Compound; Space group; lab value; Theory; Lattice vibrational entropy at 50 K [J/(mol K)]; Lattice vibrational entropy at 100 K [J/(mol K)]; Lattice vibrational entropy at 200 K [J/(mol K)]; Lattice vibrational entropy at 298 K [J/(mol K)]; Lattice vibrational entropy at 600 K [J/(mol K)]; Lattice vibrational entropy at 1000 K [J/(mol K)]
monoclinic Sr2BiFeO6; P2_1/c, no. 14; -; r2SCAN+U; 17; 65; 161; 238; 396; 520
tetragonal ErB2C2; P4/mbm, no. 127; -; r2SCAN meta-GGA; 5.0; 18.0; 44.0; 68.5; 129.5; 185.5
monoclinic VOF3; Pc, no. 7; -; r2SCAN+rVV10; 10.0; 31.5; 74.0; 108.0; 181.5; 241.5
CaScGaS4; Imma; -; r2SCAN meta-GGA; 12.6; 51.8; 132.3; 192.5; 308.0; 396.2
rhombohedral MgSe; R3m, no. 160; MgSe (phase not stated): standard entropy 62.8 J/(mol K) (298 K); r2SCAN+rVV10; 8.6; 22.8; 47.2; 64.8; 98.0; 123.2
cubic Mg6HfO8; Fm-3m, no. 225; -; r2SCAN meta-GGA; 8; 39; 141; 243; 466; 650
tetragonal AgCd2InSe4; I-42m, no. 121; -; r2SCAN+rVV10; 73.6; 156.8; 274.4; 349.6; 486.4; 587.2
RbAu(IO3)4; C2; -; r2SCAN meta-GGA; 68; 171; 340; 468; 740; 958